Crystal  Symmetry  Method  Result
calcium bismuth nickel oxide Ca2BiNiO6  No. 11  r2SCAN+U  elastic constant (C44) 76.0 GPa; elastic constant (C55) 35.7 GPa; elastic constant (C66) 54.4 GPa; elastic constant (C15) -1.7 GPa; elastic constant (C25) -8.3 GPa; elastic constant (C35) 30.3 GPa
palladium copper germanide Pd4Cu3Ge2  No. 12  DFT (r2SCAN)  elastic constant (C11) 218 GPa; elastic constant (C12) 161 GPa; elastic constant (C13) 116 GPa; elastic constant (C22) 236 GPa; elastic constant (C23) 130 GPa; elastic constant (C33) 225 GPa
CrAsSe3  No. 62  r2SCAN+rVV10  elastic constant (C11) 53.6 GPa; elastic constant (C12) 32.1 GPa; elastic constant (C13) 19.7 GPa; elastic constant (C22) 112 GPa; elastic constant (C23) 19.0 GPa; elastic constant (C33) 36.5 GPa
zinc beryllium oxide Zn2BeO3  No. 44  DFT (r2SCAN)  elastic constant (C44) 98.1 GPa; elastic constant (C55) 88.4 GPa; elastic constant (C66) 33.6 GPa
Ca-Au-In-Al compound Ca2Au2InAl3  No. 8  DFT (r2SCAN)  elastic constant (C11) 115 GPa; elastic constant (C12) 50.9 GPa; elastic constant (C13) 29.7 GPa; elastic constant (C22) 142 GPa; elastic constant (C23) 67.5 GPa; elastic constant (C33) 113 GPa
CaTi2O4-type ferrosoferric oxide  -  r2SCAN+U  elastic constant (C11) 386 GPa; elastic constant (C12) 122 GPa; elastic constant (C13) 123 GPa; elastic constant (C22) 351 GPa; elastic constant (C23) 126 GPa; elastic constant (C33) 302 GPa
Sr-Ni-Rh-In compound Sr2NiRhIn4  No. 38  DFT (r2SCAN)  elastic constant (C11) 102 GPa; elastic constant (C12) 58.0 GPa; elastic constant (C13) 31.3 GPa; elastic constant (C22) 103 GPa; elastic constant (C23) 37.4 GPa; elastic constant (C33) 57.3 GPa
Pt-Cu-Ag compound PtCuAg2  No. 160  DFT (r2SCAN)  elastic constant (C11) 247 GPa; elastic constant (C12) 114 GPa; elastic constant (C13) 101 GPa; elastic constant (C33) 229 GPa; elastic constant (C44) 34.9 GPa; elastic constant (C14) 17.3 GPa
dysprosium nickel gallium selenide Dy3NiGaSe7  No. 173  DFT (r2SCAN)  elastic constant (C11) 96.1 GPa; elastic constant (C12) 33.4 GPa; elastic constant (C13) 40.2 GPa; elastic constant (C33) 101 GPa; elastic constant (C44) 32.4 GPa
LuFe2O4  Pm  r2SCAN+U  elastic constant (C11) 202 GPa; elastic constant (C12) 118 GPa; elastic constant (C13) 94.2 GPa; elastic constant (C22) 270 GPa; elastic constant (C23) 172 GPa; elastic constant (C33) 310 GPa
magnesium tantalum nitride Mg2TaN3  No. 12  DFT (r2SCAN)  elastic constant (C46) -30.7 GPa
KNp(SO4)2  No. 2  DFT (r2SCAN)  elastic constant (C45) 3.2 GPa; elastic constant (C46) -5.4 GPa; elastic constant (C56) -11.2 GPa
iron cobalt boride FeCoB  No. 62  DFT (r2SCAN)  elastic constant (C44) 174 GPa; elastic constant (C55) 152 GPa; elastic constant (C66) 173 GPa
MgMn4Si8O22  No. 1  r2SCAN+U  elastic constant (C11) 179 GPa; elastic constant (C12) 43.4 GPa; elastic constant (C13) 45.8 GPa; elastic constant (C22) 136 GPa; elastic constant (C23) 42.5 GPa; elastic constant (C33) 190 GPa
Rb2Ni(SO4)2·6H2O  P21/c  r2SCAN+U  elastic constant (C44) 10.0 GPa; elastic constant (C55) 15.7 GPa; elastic constant (C66) 6.8 GPa; elastic constant (C15) -6.4 GPa; elastic constant (C25) 1.3 GPa; elastic constant (C35) -2.9 GPa
C36H16N4O2  No. 2  r2SCAN+rVV10  elastic constant (C44) 9.4 GPa; elastic constant (C55) 12.2 GPa; elastic constant (C66) 6.2 GPa; elastic constant (C14) -6.6 GPa; elastic constant (C15) -6.7 GPa; elastic constant (C16) 2.8 GPa
wurtz-stannite Ag2CdGeS4  -  DFT (r2SCAN)  elastic constant (C44) 12.9 GPa; elastic constant (C55) 14.4 GPa; elastic constant (C66) 13.3 GPa
Ba-Y-Ag-Bi compound Ba2YAg3Bi4  No. 115  r2SCAN+rVV10  elastic constant (C11) 64.2 GPa; elastic constant (C12) 30.4 GPa; elastic constant (C13) 40.0 GPa; elastic constant (C33) 71.1 GPa; elastic constant (C44) 19.2 GPa; elastic constant (C66) 17.2 GPa
Ta-Mo-Rh compound Ta4MoRh  No. 123  DFT (r2SCAN)  elastic constant (C11) 328 GPa; elastic constant (C12) 217 GPa; elastic constant (C13) 177 GPa; elastic constant (C33) 325 GPa; elastic constant (C44) 86.9 GPa; elastic constant (C66) 84.6 GPa
Ca-Ag-Al compound Ca3Ag4Al7  No. 12  DFT (r2SCAN)  elastic constant (C44) 49.6 GPa; elastic constant (C55) 29.4 GPa; elastic constant (C66) 36.4 GPa; elastic constant (C15) 3.3 GPa; elastic constant (C25) -9.7 GPa; elastic constant (C35) 5.8 GPa
Ti3NbGe2C2  No. 156  DFT (r2SCAN)  elastic constant (C11) 283 GPa; elastic constant (C12) 125 GPa; elastic constant (C13) 113 GPa; elastic constant (C33) 320 GPa; elastic constant (C44) 135 GPa; elastic constant (C14) -3.7 GPa
SmB6O8[B(OH)3](OH)5  No. 2  r2SCAN+rVV10  elastic constant (C44) 9.9 GPa; elastic constant (C55) 23.9 GPa; elastic constant (C66) 38.5 GPa; elastic constant (C14) 6.7 GPa; elastic constant (C15) 4.4 GPa; elastic constant (C16) -0.1 GPa
Nb-Cr compound Nb5Cr  No. 65  DFT (r2SCAN)  elastic constant (C11) 220 GPa; elastic constant (C12) 139 GPa; elastic constant (C13) 104 GPa; elastic constant (C22) 227 GPa; elastic constant (C23) 97.7 GPa; elastic constant (C33) 230 GPa
BaSiTeO6  P312  DFT (r2SCAN)  elastic constant (C11) 262 GPa; elastic constant (C12) 104 GPa; elastic constant (C13) 55.5 GPa; elastic constant (C33) 152 GPa; elastic constant (C44) 40.7 GPa; elastic constant (C15) -20.3 GPa